crystal; symmetry; functional; unit cell volume (8 atoms) [Å³]; volume per atom [Å³]
LaYCu2O4; P-3m1; TM; 133.6; 16.70